DFT results

Calculations on PbSnSTe (#25) with r2SCAN yield a unit-cell volume of 125.4 Å³ and a number of atoms in the cell of 4.